Crystal & Symmetry & System & Theory & Remark & Result \\
\hline
monoclinic Rb6H4ClF & C2/m & - & r2SCAN+D3(BJ) & - & volume per atom 27.1 Å³/atom \\
Cs2Au2SnS4 & Fddd & holes & r2SCAN + spin-orbit coupling & - & peak relaxation-time-normalized power factor at room temperature 11 ×10¹⁰ W/(m K² s); peak relaxation-time-normalized power factor at 600 K 15 ×10¹⁰ W/(m K² s); peak relaxation-time-normalized power factor at 900 K 16 ×10¹⁰ W/(m K² s) \\
monoclinic La3Pd2Al4 & C2/m & - & r2SCAN meta-GGA & - & ρλ along the worst axis 52.0 ×10⁻¹⁶ Ω m² \\
monoclinic K2Sr(SO4)2 & C2 & - & r2SCAN meta-GGA & - & magnetic moment per atom 0.00 μB per atom \\
orthorhombic Mg7SiN6 & Ibam & - & r2SCAN meta-GGA & - & F_vib(50 K) 77 meV atom⁻¹; F_vib(100 K) 76 meV atom⁻¹; F_vib(200 K) 71 meV atom⁻¹; F_vib(298 K) 59 meV atom⁻¹; F_vib(600 K) -12 meV atom⁻¹; F_vib(1000 K) -160 meV atom⁻¹ \\
orthorhombic CaCu6Sn6 & Immm & - & r2SCAN meta-GGA & - & Vzz at the Ca nucleus -0.38 ×10²¹ V/m²; (Vxx − Vyy)/Vzz at the Ca site 0.99; magnitude of CQ(Ca) 0.378 MHz; highest Ca NQR frequency 0.072 MHz \\
tetragonal FeIr & I4_1/amd & 193Ir Mössbauer spectrum & r2SCAN meta-GGA & - & Ir IS vs. Ir metal 0.69 mm/s \\
monoclinic Cu2MgSiSeS3 & Cm & - & r2SCAN meta-GGA & - & elastic stiffness C46 -0.2 GPa \\
orthorhombic NaCu2SnF8 & Cmmm & - & r2SCAN+U & - & closest Sn–F contact distance 1.96 Å; closest Cu–F contact distance 1.98 Å; closest Na–F contact distance 2.13 Å \\
Mo3Pt12Al & P4/mmm & on the lattice of Cr3Pt12Al & r2SCAN meta-GGA & - & average DOS within approximately ±0.4 eV of the Fermi level 0.711 states/eV per atom; spin polarization near EF 41.25 %; max. atomic spin moment ms 1.759 Bohr magnetons \\
CuPSe & Pnma & - & r2SCAN meta-GGA & - & mean on-site interatomic force constant (IFC) for Cu 92 N/m; mean on-site interatomic force constant (IFC) for P 162 N/m; mean on-site interatomic force constant (IFC) for Se 146 N/m \\
orthorhombic PBr7(0 1 1) surface & Pnma & Br termination above 2 Br & r2SCAN+rVV10 & - & occupied surface-state energy relative to the VBM 0.18 eV; azimuthally averaged tensile surface stress 0.0 N/m \\
monoclinic Sr2LaSe3 & C2/m & - & r2SCAN+rVV10 & - & CIELAB lightness 35; a* (CIELAB colour) 3; yellowness (b*) -13; CIE 1976 a,b chroma 13 \\
monoclinic Al4SiO8 & C2/m & Al_{i} & r2SCAN with HSE06 band edges & further charges may be stable & (3+/2+) level relative to the valence band maximum 4.32 eV; (3+/2+) level's depth below the conduction band minimum 2.31 eV; (2+/1+) level relative to the valence band maximum 4.32 eV; (2+/1+) level's depth below the conduction band minimum 2.31 eV; (1+/0) level relative to the valence band maximum 6.55 eV; (1+/0) level's depth below the conduction band minimum 0.08 eV \\
monoclinic Ni2CuZn8 & C2/m & - & r2SCAN meta-GGA & - & avg. Bader vol. (Ni) 12.7 Å³; avg. Bader vol. (Cu) 13.4 Å³; avg. Bader vol. (Zn) 12.7 Å³ \\
tetragonal MgZr2Ir2 & P4/mbm & - & r2SCAN meta-GGA & - & density of states at the Fermi energy including spin-orbit interaction 0.69 per eV per atom; atomisation energy per atom including spin-orbit effects 5.87 eV per atom \\
tetragonal La3Cu4Sb4O2 & I4/mmm & - & r2SCAN meta-GGA & - & unscreened free-carrier plasma energy ħω_p 2.80 eV; minimum Drude plasma frequency over polarization directions 0.63 eV; position of the lowest plasmon resonance 13.74 eV; total solar absorptance of an opaque surface 54 %; T_vis of a 10 nm film 31 %; spectral width of the indefinite-permittivity range 0.20 eV \\
tetragonal Ca2Pd3ZnSi4 & P-4m2 & - & r2SCAN meta-GGA & - & ρλ along the worst axis 21.2 ×10⁻¹⁶ Ω m² \\
non-crystalline In19.9W6Al5.3Si4.3O64.5 & - & - & r2SCAN+rVV10 & a learned potential made the glass; this method failed its lab check; its conductivities tend to be low & AF thermal conductivity at 100 K 0.357 W/m-K; AF thermal conductivity at 150 K 0.462 W/m-K; AF thermal conductivity at 200 K 0.533 W/m-K; AF thermal conductivity at 250 K 0.582 W/m-K; AF thermal conductivity at 400 K 0.664 W/m-K; AF thermal conductivity at 500 K 0.691 W/m-K \\
calcite-type CdCO3 & - & - & HSE06+D3 & - & computed Eg (direct) 5.69 eV \\
triclinic BaW6Br3Cl11 & P1 & - & HSE06 hybrid DFT & - & computed band-gap energy 4.17 eV \\
monoclinic Tl3Tb2HoTe6 & C2/m & - & r2SCAN+rVV10 & 4f levels left out & E_above_hull 0.0 meV atom⁻¹; ρ 7.58 g/cm³; formation energy with SOC -1.200 eV per atom \\
trigonal Mo2SiSe4S2 & P-3m1 & - & HSE06 hybrid DFT & - & computed band-gap energy 0.72 eV \\
In0.625V0.375N & P63mc & random alloy & r2SCAN meta-GGA & The cell didn't keep the structure that is given, since its atoms moved up to 0.9 Å from their sites, so its values are those of a distorted form & site-averaged size of the atomic-sphere spin moment on vanadium 1.02 Bohr magnetons \\